{"formula": "GdDyO4H2", "sg": "No. 6", "xc": "r²SCAN", "M_tot (excl. Dy 4f) [μB per formula unit]": 0.00}